| Compound | Symmetry | Case | Method | Remark | Result |
|---|---|---|---|---|---|
| V₆FeRu | Pm3̄ | - | r²SCAN | - | nearest neighbours (V–V) 2.32 Å; nearest neighbours (V–Fe) 2.62 Å; nearest neighbours (V–Ru) 2.63 Å |
| La8RuRh5 | I-4 | - | r²SCAN | - | volume 25.8 Å³/atom |
| NaAg₂ScBr₆ | R3 | - | r²SCAN+rVV10 | - | electron density of states mass 9.0 m_e; effective density of conduction states at 300 K 6.8e+20 per cm³; distance to the next conduction band 0.02 eV; hole mass 2.1 m_e; hole density of states mass 8.9 m_e; effective density of valence states at 300 K 6.6e+20 per cm³ |
| Cu₄VSe₄ | P4̄3m | double counting: fixed, bands: pbesol, kelvin: 600 | PBEsol+DMFT at 600 K with a fixed double counting | - | magnetic ions' share of the states at the poorer edge of the gap by DMFT, taken as 0 if there is no gap or a wide band sets it 0.00 % |
| AgCuPO4 | I-4 | - | r²SCAN+U | - | calculated least direct gap 1.11 eV |
| HP-vanadyl pyrophosphate | - | - | HSE06 | - | sizes of the largest moments within atomic spheres (V) 0.73 μB; sizes of the largest moments within atomic spheres (O) 0.11 μB |
| orthorhombic GdMn₂O₅ | - | - | r²SCAN+U | without LO-TO splitting | highest zone-center phonon frequency 703 cm-1 |
| CuAu-type NbIr | - | [100] axis strained uniaxially by -1% | LDA | - | lowest optical phonon at the zone centre (negative if imaginary) 152.1 cm⁻¹ |
| CsK₂Ag₃C₆ | C2/m | - | DD-r²SCANH | - | calculated smallest direct gap 4.982 eV |
| Fe₈Pd₉Pt₉ | P4/m | - | r²SCAN with spin-orbit coupling, self-consistent | - | self-consistent anisotropy constant K in r2SCAN 4.72 MJ/m³; self-consistent anisotropy energy per magnetic atom in r2SCAN 1.376 meV |
| La₆Ru₂Ir | C2/m | - | r²SCAN | - | cohesive energy with spin-orbit coupling 4.97 eV/atom |
| KSrVF₆ | P3̄1c | - | r²SCAN+U | - | distance to the next valence band of its spin 0.00 eV |
| a-Zr₀.₅₄Hf₀.₃₈Ba₀.₀₈O₁.₉₂ | - | - | r²SCAN+rVV10 | a learned potential made the glass; this method failed its lab check; its conductivities tend to be low | Allen-Feldman thermal conductivity (100 K) 0.412 W/(m K); Allen-Feldman thermal conductivity (150 K) 0.576 W/(m K); Allen-Feldman thermal conductivity (200 K) 0.697 W/(m K); Allen-Feldman thermal conductivity (250 K) 0.783 W/(m K); Allen-Feldman thermal conductivity (400 K) 0.918 W/(m K); Allen-Feldman thermal conductivity (500 K) 0.960 W/(m K) |
| crystalline TaYN₂/amorphous ZrO₂ | - | - | r²SCAN | a learned potential made the glass; this method failed its lab check | effective work function 3.558 eV |
| K5BrCl4 | C2/m | - | r²SCAN+rVV10 | - | elastic constant (C46) -6.4 GPa |
| KNiPdBr6 | C2 | - | r²SCAN+U+rVV10 | - | distance to the next valence band of its spin 0.78 eV |
| Hf₂Co₂SnSb | I4̄2d | - | r²SCAN | the magnetic order is undecided | largest atomic moment 0.49 μB; magnetisation 0.00 T; size of the spin polarisation at Fermi level 0.00 %; lead of parallel spins over the best other order -4 meV per magnetic atom |
| CdNb on amorphous ZrO2 | - | - | r²SCAN | a learned potential made the glass | work function of the parted electrode 3.830 eV; unrelaxed work of separation 0.919 J/m² |
| CaRh₂ | Fd3̄m | - | r²SCAN | without LO-TO splitting | highest zone-center phonon frequency 259 cm-1 |
| ScInC3N6 | Cm | - | vdW-DF-cx | - | mean electron effective mass 1.24 m_e |
| Rb2CdPb | Cmcm | neutral Rb vacancy, 32-atom cell, from the pure elements | r²SCAN | - | formation energy 1.13 eV |
| Na₃YbBr₆ | C2 | - | HSE06 | - | sizes of the largest moments within atomic spheres (Yb) 0.98 μB |
| W₄Cr₉ | R3̄m | - | r²SCAN | - | log moment slope with log volume 2.24; hydrostatic bulk modulus 264 GPa |
| SrAgSF | P4/nmm | chlorine incorporated on the sulfur sublattice, under the most favorable growth conditions for the defect | r²SCAN with HSE06 band edges | further charges may be stable; The perfect crystal gains by a distortion that a defect or a carrier set off in another calculation, so it is probably unstable at 0 K, and these numbers are for the undistorted form | formation energy with Fermi level in mid gap 1.02 eV |